formula	space group	theory	result
TaSn2SSe5	P3m1, trigonal	rev-vdW-DF2	cell volume V 218.1 Å³; number of formula units Z 1
ScCo6Ge6	P6/mmm, hexagonal	MACE-MPA-0 (machine-learned potential)	cell volume V (13 atoms) 173.0 Å³
Hf2MnCo3	R-3m, rhombohedral	LDA	cell volume V (hexagonal axes) 229.8 Å³; number of formula units Z 3
CsLiS	P21/m	r²SCAN	cell volume V 211.1 Å³; number of formula units Z 2; volume per atom 35.19 Å³
Be2Zn3Se4Te	R3m, rhombohedral	GGA-PBEsol	cell volume V (hexagonal axes) 636.2 Å³; number of formula units Z 3
anti-rutile Ti2N	-	r²SCAN	cell volume V (6 atoms) 73.62 Å³
Li2HfTiRh2GeSi	R3m, rhombohedral	r²SCANh	cell volume V (hexagonal axes) 333.1 Å³; number of atoms in the cell 24
Th2S3	Pnma, orthorhombic	AM05	cell volume V 448.4 Å³; number of atoms in the cell 20
Sc4Se3S2	C2/m, monoclinic	r²SCAN+rVV10	cell volume V 373.9 Å³; number of atoms in the cell 18
Ti2RhC	P63/mmc	LDA	cell volume V (Z = 2) 96.84 Å³
Co6Ag2FeNi	Amm2	r²SCAN	cell volume V (20 atoms) 252.0 Å³; volume per atom 12.60 Å³
Ti6O	P-31m, trigonal	HSE	cell volume V (7 atoms) 105.3 Å³; volume per atom 15.04 Å³
AlB2-type MoB2	-	GGA-PBE	cell volume V 26.40 Å³; number of atoms in the cell 3
Ti2GaGe3	C2, monoclinic	r²SCAN	cell volume V 190.9 Å³; number of formula units Z 2; volume per atom 15.91 Å³
SnHPO3	P-1, triclinic	r²SCAN	cell volume V (24 atoms) 443.5 Å³; volume per atom 18.48 Å³
LuNi2Si2	I4/mmm, tetragonal	GGA-PBEsol	cell volume V (10 atoms) 141.1 Å³; volume per atom 14.11 Å³